[r2SCAN+rVV10 with HSE06 band edges] Ga4SbAs3 in P-43m, O on Sb's site: charge-state transition level (+/−) referenced to the VBM = 0.57 eV, charge-state transition level (+/−) under the CBM = 0.26 eV
[HSE06@PBE] beta-SnSe, uniaxially strained by -1% along [001]: computed smallest direct gap = 0.636 eV; vs experiment: unstrained SnSe (Pnma): smallest direct gap = 1.3 eV
[r2SCAN shifted to the HSE06 gap] Mg3UN4 in I4/mmm: refractive index perpendicular to the c axis at 589 nm = 2.58, real part of the refractive index for E ∥ c at 589 nm = 2.64
[r²SCAN] Cu2Cr3VS8 in R-3m: elastic stiffness constant C13 = 70.25 GPa, elastic stiffness constant C33 = 145.3 GPa, elastic stiffness constant C44 = 18.80 GPa, maximum site-projected spin moment = 2.836 μ_B, VRH Poisson's ratio = 0.365, polycrystalline longitudinal sound velocity = 5.767 km/s
[r2SCAN+rVV10 with HSE06 band edges] rhombohedral BiI3, Bi self-interstitial (remark: further charges may be stable): emission FWHM at 300 K for electron capture in charge state 0 = 0.31 eV
[r²SCAN] Cu2PO4 in P-1, calculated at 300 K: median phonon group velocity (heat-carrying modes) = 2.0 km/s
[HSE] NaBaSb in P-62m: computed band gap = 1.35 eV
[r²SCAN] Cd3O2F2 in P21/c: energy above the hull (EAH) = 67 meV per atom, cohesive energy = 3.24 eV per atom, mass density = 6.28 g/cm^3
[r2SCAN with HSE06 band edges] Sr3GaN3 in P63/m, La on Sr's site, in the growth that favours it most: defect formation energy at the valence band maximum (q = +1) = -1.40 eV, defect formation energy at the valence band maximum (q = 0) = 0.00 eV
[r²SCAN] AgHg3 in P-6m2, (10-11) facet (remark: perhaps lowered by a distortion): specific surface energy = 0.28 J/m^2
[r2SCAN+rVV10] C4H17N8O4PS2 in P-1: electric field gradient Vzz at P = 0.54 ×10²¹ V/m², η of the EFG at P = 0.80
[r²SCAN] beta-BeCl2: energy above the hull (EAH) = 0.0 meV per atom, cohesive energy = 3.78 eV per atom, mass density = 2.00 g/cm^3; vs experiment: BeCl2 (phase not stated): cohesive energy = 1058.1 kJ/mol (298 K, standard enthalpy of atomisation), density = 1.9 g/cm³ (298 K)